r2SCAN+rVV10 run on Rb2TeCl2F4 (No. 139) finished: average electron effective mass = 1.40 m0
r2SCAN meta-GGA run on NbRhBa2O6 (No. 225) finished: average electron effective mass = 0.43 m0
r2SCAN meta-GGA run on InScSr2S5 (No. 36) finished: average electron effective mass = 0.65 m0
TPSS run on HgK2SiSe4 (No. 121), at the lattice parameters of K2HgGeSe4 finished: average electron effective mass = 0.33 m0
r2SCAN+rVV10 run on Sr2RaAs2 (No. 164) finished: average electron effective mass = 0.69 m0
r2SCAN meta-GGA run on K2BiI5O15 (No. 39) finished: average electron effective mass = 1.90 m0
r2SCAN+rVV10 run on o'-P2O5 finished: average electron effective mass = 0.56 m0
r2SCAN+rVV10 run on C20H24N2 (No. 2) finished: average electron effective mass = 29.00 m0